Computed values

## barium phosphide (Ba<sub>2</sub>P) in Fd-3m, No. 227
PET-OMAD-S (machine-learned potential) results
unit-cell volume: 2246 Å³
number of atoms in the cell: 48

## Sn<sub>7</sub>GeSi<sub>6</sub>C<sub>2</sub> in Pm, No. 6
r²SCAN results
volume of the unit cell (16 atoms): 378.3 Å³

## Zn<sub>2</sub>Mg<sub>2</sub>SeTe<sub>3</sub> in P-4m2, No. 115
DFT-LDA results
unit cell volume: 224.8 Å³
number of formula units Z: 1

## scandium monosulphide (ScS) in P-6m2, No. 187
HSE12+SOC results
conventional cell volume: 35.71 Å³
number of atoms in the cell: 2